DFT results

Formula  Symmetry  Method  Main component Vzz of the EFG tensor at Y [×10²¹ V/m²]  EFG asymmetry parameter η at the Y site
Re2 Y1  P6_3/mmc  DFT (r2SCAN)  0.60  0.00